DFT results

hexagonal MgV$_2$B$_6$ in P6/mmm
functional: r2SCAN
formation energy: -0.56 eV/atom

tetragonal Sc$_5$NiCu$_4$ in P4/mmm
functional: r2SCAN
interband ε2 (3 eV): 8.0
interband ε2 (5 eV): 7.6

cubic LiMg$_2$Tl in Fm-3m, V$_{\mathrm{Tl}}^{0}$ center, at the Tl-rich extreme
functional: r2SCAN
formation energy: 1.27 eV

orthorhombic ScHfAu$_6$ in Pmm2
functional: r2SCAN
electrons per atom (filled shells, Sc 3d): 1.9
band centre from the Fermi level (filled shells, Sc 3d): -2.87 eV
electrons per atom (filled shells, Hf 5d): 3.1
band centre from the Fermi level (filled shells, Hf 5d): -3.27 eV
electrons per atom (filled shells, Au 5d): 9.6
band centre from the Fermi level (filled shells, Au 5d): -4.99 eV

orthorhombic HfSn$_2$ in Cmcm, -1.5% isotropic strain within the (001) plane
functional: optPBE-vdW
volume: 23.1 Å³/atom

monoclinic LiTl$_3$Te$_2$S$_6$ in C2/m
functional: r2SCAN
electrons per atom (filled shells, S 3p): 4.6
band centre from the valence band top (filled shells, S 3p): -2.67 eV

NbNiSi in P4/nmm
functional: SevenNet-0 (machine-learned potential)
shear modulus (Hill average): 42.79 GPa
Young's modulus (Hill average): 119.7 GPa
energy relative to the Pnma structure: 8.99 meV/atom
Poisson's ratio (Hill average): 0.399
longitudinal speed of sound in a polycrystal: 5.928 km/s
transverse speed of sound in a polycrystal: 2.433 km/s

monoclinic Na$_3$Ba$_2$UO$_6$ in C2/m
functional: HSE06
sizes of the largest moments within atomic spheres (U): 0.88 μB

GeIBr in P3m1
functional: r2SCAN+rVV10
distance to the next valence band: 0.78 eV

tetragonal LiCa$_2$BiO in P4/mmm
functional: HSE06
volume: 20.5 Å³/atom

orthorhombic GaAl$_3$N$_2$As$_2$ in Cmm2
functional: HSE12
volume: 15.7 Å³/atom

cubic YNiAu$_4$ in F-43m
functional: PBEsol+DMFT
largest lasting moment of a d shell in the paramagnet: 0.662 μB
largest instantaneous moment of a d shell: 1.010 μB

Co2Ni2Cu3 in R-3m
functional: PBEsol
bulk modulus: 203 GPa

A15 Nb$_3$Si, -2.25% isotropic strain within the (001) plane
functional: LDA
density of states within about 0.2 eV of the Fermi level: 1.129 states/eV per atom

tetragonal SrAg$_2$Ga$_2$ in I4/mmm
functional: r2SCAN
electrons per atom (filled shells, Ag 4d): 9.8
band centre from the Fermi level (filled shells, Ag 4d): -5.26 eV
electrons per atom (filled shells, Ga 4s): 1.4
band centre from the Fermi level (filled shells, Ga 4s): -6.02 eV
electrons per atom (filled shells, Ga 4p): 2.4
band centre from the Fermi level (filled shells, Ga 4p): -2.65 eV

Th2Zn17-type Pr$_2$Fe$_{17}$
functional: r2SCAN
mean Bader basin volume (Pr): 19.2 Å³
mean Bader basin volume (Fe): 13.7 Å³